Calculated properties

| crystal | space group | method | volume of the conventional unit cell [Å³] | number of atoms in the cell |
|---|---|---|---|---|
| LiSc3Rh4 | Im-3m, no. 229 | r2SCAN | 248.8 | 16 |